Computed values

- AgAuIn2 (Pmc21), (1,1) superlattice: MS0 mean density of states in a window of roughly ±0.4 eV centred on E_F 0.310 states/eV per atom
- RuCuAl2 (P4/mmm): r2SCAN unscreened free-carrier plasma energy ħω_p 5.99 eV, smallest eigenvalue of the unscreened plasma frequency tensor 5.32 eV, lowest plasmon energy ħω_pl 19.38 eV, plasmonic FOM (−Re ε/Im ε) at 633 nm 0.45, solar absorptance α_s (opaque) 40 %, luminous transmittance of a 10 nm thick film 45 %
- La2Ag5Cl12 (P-1): r2SCAN+rVV10 Ag 4d electron count per atom (filled states) 9.8, silver 4d band centre (filled states only, Fermi level at zero) -2.33 eV, La 5d electron count per atom (filled states) 1.5, La 4f electron count per atom (filled states) 0.2, lanthanum 4f band centre (filled states only, Fermi level at zero) -2.31 eV, Cl 3p electron count per atom (filled states) 5.5
- ordered ZnTe0.5S0.5 (P1): r2SCAN+D3(BJ) formation enthalpy -0.6 eV atom⁻¹
- SnSb2Te4(0001) (R-3m) on top of Mg2Ge(111) (Fm-3m): r2SCAN+rVV10 ideal work of separation 0.65 J/m^2, shortest interatomic distance across the interface 2.88 Å
- Gd2Bi2O7 (Fd-3m): r2SCAN total magnetic moment per atom 1.2 μB/atom
- Zr2Ni2InSb (I-42d), hole-type charge carriers: r2SCAN+SOC (remark: The undoped crystal's own electrons and holes change the coefficient by 10 μV/K or more up to 10¹⁹ per cm³ at 600 K and up to 10²⁰ at 900 K, and the second set's often at heavier doping and lower temperature too. Those values, of which some even have their sign reversed, hang on the gap, and on giving electrons and holes the same relaxation time. HSE06 gives these bands a gap of 0.58 eV) Seebeck coefficient S at T = 300 K and doping concentration 1e+18 cm⁻³ 698 uV/K, Seebeck coefficient S at T = 300 K and doping concentration 1e+19 cm⁻³ 499 uV/K, Seebeck coefficient S at T = 300 K and doping concentration 1e+20 cm⁻³ 302 uV/K, Seebeck coefficient S at T = 300 K and doping concentration 1e+21 cm⁻³ 119 uV/K
- C26H34Ag2N10O6 (P-1): r2SCAN+rVV10 energy above hull (E_hull) 152 meV per atom, cohesive energy E_c 4.75 eV atom⁻¹, density 1.90 g/cc
- Ba3Zr2TiO9 (P-3m1), holes: HSE06+SOC Seebeck coefficient S at T = 600 K and doping concentration 1e+18 cm⁻³ 806 uV/K, Seebeck coefficient S at T = 600 K and doping concentration 1e+19 cm⁻³ 608 uV/K, Seebeck coefficient S at T = 600 K and doping concentration 1e+20 cm⁻³ 410 uV/K, Seebeck coefficient S at T = 600 K and doping concentration 1e+21 cm⁻³ 213 uV/K
- Cu3InO6 (Cmmm): r2SCAN V_zz at the In nucleus 15.1 ×10²¹ V/m², In quadrupolar asymmetry parameter η_Q 0.13, In quadrupolar coupling constant C_Q (absolute value) 281 MHz, highest NQR transition frequency for In 46.8 MHz
- WGe2 (I4/mmm), +2% biaxial strain in the (001) plane: SevenNet-l3i5 (machine-learned potential) lowest optical-branch frequency at the BZ center (negative for an imaginary mode) 99.85 cm⁻¹
- non-crystalline hafnium-silicon-oxygen (16.7 at.% Hf, 16.7 at.% Si and 66.7 at.% O), Te incorporated on the Hf site, avg. over sites: HSE06 (remark: this method failed its lab check; a learned potential made the glass) trap level E_t − E_v (2+/+) 1.39 eV, trap depth E_c − E_t (2+/+) 4.55 eV, trap level E_t − E_v (+/0) 0.86 eV, trap depth E_c − E_t (+/0) 5.08 eV, trap level E_t − E_v (0/-) 4.26 eV, trap depth E_c − E_t (0/-) 1.68 eV